DFT results

## MgZnNiTi3O9 [P3]
r²SCAN+U and HSE06 results
remark: signs depend on the cell's orientation
piezoelectric strain coefficient d11: -0.8 pC/N
piezoelectric strain coefficient d14: -0.6 pC/N
piezoelectric strain coefficient d15: -1.5 pC/N
piezoelectric strain coefficient d22: 0.1 pC/N
piezoelectric strain coefficient d31: -0.3 pC/N
piezoelectric strain coefficient d33: 0.4 pC/N

## CrBaTeO6 [C2]
r²SCAN and HSE06 results
remark: signs depend on the cell's orientation
piezoelectric strain coefficient d14: 24.3 pC/N
piezoelectric strain coefficient d16: 28.7 pC/N
piezoelectric strain coefficient d21: -2.1 pC/N
piezoelectric strain coefficient d22: 3.1 pC/N
piezoelectric strain coefficient d23: 1.0 pC/N
piezoelectric strain coefficient d25: 3.7 pC/N